First-principles data

C$_{5}$H$_{4}$NO$_{3}$PSn (space group P2$_{1}$/c)
functional: r2SCAN+rVV10 shifted to the HSE06 gap
n (λ = 589 nm, E at 42° to a): 1.71
refractive index along the b axis at 589 nm: 1.89
refractive index at 589 nm at 38° to the c axis: 1.92

Al$_{2}$UO$_{6}$ (space group C2/m)
functional: r2SCAN shifted to the HSE06 gap
refractive index at 589 nm for light polarized along a: 2.14
index of refraction at 589 nm for light polarized perpendicular to the ab-plane: 2.32
refractive index along the b axis at 589 nm: 2.41

C$_{4}$H$_{14}$N$_{2}$O$_{16}$Se$_{6}$Zn$_{2}$ (space group P$\bar{1}$)
functional: r2SCAN+rVV10 shifted to the HSE06 gap
refractive index at 589 nm in a direction 53° from the b axis: 1.79
refractive index at 589 nm at 14° to the c axis: 1.81
n (λ = 589 nm, E at 26° to a): 1.90

Sr$_{2}$MnSn$_{2}$O$_{8}$ (space group C2/m)
functional: r2SCAN+U shifted to the HSE06 gap
refractive index (589 nm, nearly ⊥ bc plane): 1.93
refractive index along the b axis at 589 nm: 2.02
refractive index at 589 nm at 6° to the c axis: 2.03

TiVO4 (space group P1)
functional: r2SCAN+U shifted to the HSE06 gap
refractive index at 589 nm at 38° to the c axis: 2.33
refractive index at 589 nm at 61° to the c axis: 2.58
refractive index at 589 nm in a direction 28° from the b axis: 2.66

Cs$_{2}$NaGdSb$_{2}$ (space group Ibam)
functional: r2SCAN+rVV10 shifted to the HSE06 gap
refractive index at 589 nm for light polarized along a: 3.14
refractive index along the b axis at 589 nm: 3.09
real part of the refractive index for E ∥ c at 589 nm: 3.94

C$_{6}$H$_{10}$N$_{4}$ (space group P2$_{1}$/c)
functional: r2SCAN+rVV10 shifted to the HSE06 gap
refractive index at 589 nm at 4° to the c axis: 1.74
refractive index along the b axis at 589 nm: 1.87
refractive index (589 nm, nearly ⊥ bc plane): 2.17

CsTb$_{5}$S$_{8}$ (space group C2/m)
functional: r2SCAN+rVV10 shifted to the HSE06 gap
refractive index at 589 nm at 17° to the c axis: 2.35
n (λ = 589 nm, E at 30° to a): 2.42
refractive index along the b axis at 589 nm: 2.47

BiSb$_{3}$Se$_{6}$ (space group P2$_{1}$/m)
functional: r2SCAN+rVV10 shifted to the HSE06 gap
refractive index at 589 nm at 10° to the c axis: 4.48
refractive index (589 nm, nearly ⊥ bc plane): 5.20
refractive index along the b axis at 589 nm: 5.47

C$_{32}$H$_{28}$Cu$_{2}$N$_{4}$O$_{12}$ (space group P$\bar{1}$)
functional: r2SCAN+rVV10 shifted to the HSE06 gap
refractive index at 589 nm approximately along c*: 1.61
n (λ = 589 nm, E at 29° to a): 1.78
refractive index at 589 nm in a direction 49° from the b axis: 1.81

Cs$_{3}$Cu$_{2}$I$_{5}$ (space group Pnma)
functional: r2SCAN+rVV10 shifted to the HSE06 gap
refractive index at 589 nm for light polarized along a: 1.92
refractive index along the b axis at 589 nm: 1.96
real part of the refractive index for E ∥ c at 589 nm: 1.96

Li$_{2}$TlAg$_{3}$Br$_{6}$ (space group C2/m)
functional: r2SCAN+rVV10 shifted to the HSE06 gap
refractive index along the b axis at 589 nm: 2.10
n (λ = 589 nm, E at 43° to a): 2.15
refractive index at 589 nm at 28° to the c axis: 2.18

CaPdF$_{5}$ (space group Immm)
functional: r2SCAN shifted to the HSE06 gap
refractive index at 589 nm for light polarized along a: 3.52
refractive index along the b axis at 589 nm: 1.78
real part of the refractive index for E ∥ c at 589 nm: 1.63

Ac$_{2}$SnCl$_{2}$ (space group P$\bar{3}$m1)
functional: r2SCAN+rVV10 shifted to the HSE06 gap
n$_{⊥c}$ (λ = 589 nm): 2.47
real part of the refractive index for E ∥ c at 589 nm: 3.56

ZnCrTiS$_{4}$ (space group Imma)
functional: r2SCAN shifted to the HSE06 gap
refractive index at 589 nm for light polarized along a: 3.31
refractive index along the b axis at 589 nm: 2.97
real part of the refractive index for E ∥ c at 589 nm: 3.40

BiPaMoO6 (space group P-31c)
functional: r2SCAN shifted to the HSE06 gap
n$_{⊥c}$ (λ = 589 nm): 2.19
real part of the refractive index for E ∥ c at 589 nm: 2.61

Ho$_{2}$HgO$_{4}$ (space group C2/m)
functional: r2SCAN shifted to the HSE06 gap
refractive index along the b axis at 589 nm: 2.05
n (λ = 589 nm, E at 55° to a): 2.09
refractive index at 589 nm at 22° to the c axis: 2.21

Cs$_{5}$Nb$_{2}$S$_{4}$Cl$_{9}$ (space group Immm)
functional: r2SCAN+rVV10 shifted to the HSE06 gap
refractive index at 589 nm for light polarized along a: 1.98
refractive index along the b axis at 589 nm: 1.95
real part of the refractive index for E ∥ c at 589 nm: 2.11

RbCoTeO$_{6}$ (space group P312)
functional: r2SCAN+U shifted to the HSE06 gap
n$_{⊥c}$ (λ = 589 nm): 2.72
real part of the refractive index for E ∥ c at 589 nm: 2.21

C2H7GdO8S (space group P-1)
functional: r2SCAN+rVV10 shifted to the HSE06 gap
refractive index at 589 nm at 36° to the c axis: 1.60
n (λ = 589 nm, E at 43° to a): 1.66
refractive index at 589 nm in a direction 12° from the b axis: 1.66

CaV4O8 (space group C2/m)
functional: r2SCAN+U shifted to the HSE06 gap
refractive index along the b axis at 589 nm: 1.95
index of refraction at 589 nm for light polarized perpendicular to the ab-plane: 1.95
refractive index at 589 nm for light polarized along a: 3.28

Ba3NbF10 (space group Cmcm)
functional: r2SCAN shifted to the HSE06 gap
refractive index at 589 nm for light polarized along a: 1.59
refractive index along the b axis at 589 nm: 1.58
real part of the refractive index for E ∥ c at 589 nm: 1.59

KPuSn$_{2}$Cl$_{8}$ (space group P$\bar{1}$)
functional: r2SCAN+rVV10 shifted to the HSE06 gap
n (λ = 589 nm, E at 28° to a): 1.80
refractive index at 589 nm in a direction 42° from the b axis: 1.84
refractive index at 589 nm at 40° to the c axis: 1.85

Cs$_{2}$KV$_{2}$F$_{7}$ (space group I4/mmm)
functional: r2SCAN+U shifted to the HSE06 gap
n$_{⊥c}$ (λ = 589 nm): 1.57
real part of the refractive index for E ∥ c at 589 nm: 1.58

Ba$_{3}$Al$_{2}$P$_{4}$ (space group Pnma)
functional: r2SCAN+rVV10 shifted to the HSE06 gap
refractive index at 589 nm for light polarized along a: 3.30
refractive index along the b axis at 589 nm: 3.26
real part of the refractive index for E ∥ c at 589 nm: 3.17

TlPaCl$_{5}$ (space group C2/c)
functional: r2SCAN+rVV10 shifted to the HSE06 gap
refractive index at 589 nm at 24° to the c axis: 1.80
refractive index along the b axis at 589 nm: 1.85
n (λ = 589 nm, E at 48° to a): 1.86

NaCd$_{2}$PuO$_{6}$ (space group R3)
functional: r2SCAN shifted to the HSE06 gap
n$_{⊥c}$ (λ = 589 nm): 2.36
real part of the refractive index for E ∥ c at 589 nm: 2.31

Ho$_{5}$V$_{2}$O$_{12}$ (space group P$\bar{1}$)
functional: r2SCAN+U shifted to the HSE06 gap
n (λ = 589 nm, E at 17° to a): 0.01
refractive index at 589 nm at 17° to the c axis: 2.16
refractive index n along b* at 589 nm: 2.38

Sr$_{2}$ZnBiAs (space group Cmc2$_{1}$)
functional: r2SCAN+rVV10 shifted to the HSE06 gap
refractive index at 589 nm for light polarized along a: 4.11
refractive index along the b axis at 589 nm: 3.83
real part of the refractive index for E ∥ c at 589 nm: 3.96

C9H16DyNaO9 (space group P-1)
functional: r2SCAN+rVV10 shifted to the HSE06 gap
refractive index at 589 nm at 16° to the c axis: 1.55
n (λ = 589 nm, E at 41° to a): 1.58
refractive index at 589 nm in a direction 47° from the b axis: 1.61

C11H12N2OS (space group P-1)
functional: r2SCAN+rVV10 shifted to the HSE06 gap
refractive index at 589 nm in a direction 22° from the b axis: 1.57
n (λ = 589 nm, E at 36° to a): 1.94
refractive index at 589 nm at 11° to the c axis: 2.14

Mg(BF$_{4}$)$_{2}$ (space group C2/c)
functional: r2SCAN+rVV10 shifted to the HSE06 gap
refractive index (589 nm, nearly ⊥ bc plane): 1.33
refractive index at 589 nm at 5° to the c axis: 1.34
refractive index along the b axis at 589 nm: 1.34